Simulation summary

rhombohedral Tl$_2$BiW$_3$O$_{12}$ in R-3m by r2SCAN → mean Bader charge on thallium atoms 0.86 e, mean Bader charge on bismuth atoms 2.29 e, mean Bader charge on tungsten atoms 3.18 e, mean Bader charge on oxygen atoms -1.13 e
TiSi on a ZnS (001) substrate by r²SCAN with HSE06 band edges (remark: this method failed a lab check: a barrier's change between two contacts on one III–V crystal; this method failed a lab check: a barrier's change between two nitrides or other such compounds on Si or Ge) → barrier height Φ$_{Bn}$ 1.09 eV, barrier height Φ$_{Bp}$ 2.27 eV
SrClBr in R-3m, +1% biaxial strain in the (11-20) plane by HSE06 → calculated energy band gap 5.83 eV
Ca6Sb2AsP in P21/c by r²SCAN+rVV10 and r²SCAN → strongest IR peak position 285 1/cm, band strength A of the most intense IR absorption 551 km/mol, total IR intensity 3966 km/mol, highest polar LO phonon frequency 321 1/cm
olivine-type Mg$_2$GeS$_4$, S-site F, site 8d at 0.17 0.52 0.25 by HSE06 (remark: further charges may be stable) → transition level (-/+) above E$_v$ 2.06 eV, transition level (-/+) below E$_c$ 1.44 eV
triclinic C$_{24}$H$_{23}$BrO$_3$ in P1 by r²SCAN+rVV10 → energy above the convex hull 169 meV per atom, cohesive energy per atom 5.02 eV per atom, density ρ 1.50 g/cm³
monoclinic SrAgScS$_3$ in P2$_1$/m by r²SCAN with spin–orbit coupling (remark: The undoped crystal's own electrons and holes change the coefficient by 10 μV/K or more up to 10¹⁸ per cm³ at 900 K, and the second set's often at heavier doping and lower temperature too. Those values hang on the gap, and on giving electrons and holes the same relaxation time. r2SCAN usually makes a gap too narrow. HSE06 gives these bands a gap of 1.61 eV) → 600 K thermoelectric power (TEP) without doping -213 uV/K, 900 K thermoelectric power (TEP) without doping -174 uV/K
monoclinic Sr$_2$Mg$_2$P$_3$ in C2/m by r2SCAN → effective mass of holes in the b direction 0.30 m₀, valence-band hole effective mass at an angle of 9° to the reciprocal axis c* 1.3 m₀, hole effective mass m$_h$* at 9° from [100] 4.9 m₀
rhombohedral YZrN$_2$ in R-3m by r2SCAN → volume 13.2 Å³/atom
α-BaZn$_2$As$_2$ by r2SCAN → vibrational contribution to the free energy at 50 K 24 meV per atom, vibrational contribution to the free energy at 100 K 18 meV per atom, vibrational contribution to the free energy at 200 K -6 meV per atom, vibrational contribution to the free energy at 298 K -41 meV per atom, vibrational contribution to the free energy at 600 K -193 meV per atom, vibrational contribution to the free energy at 1000 K -454 meV per atom
orthorhombic Li$_3$Ag in Cmmm by HSE06 → calculated energy band gap 0.00 eV
monoclinic NaFe(SO$_4$)F·2H$_2$O in P2$_1$/m by r²SCAN+U → site-averaged Fe spin moment (incl. induced contributions) 4 Bohr magnetons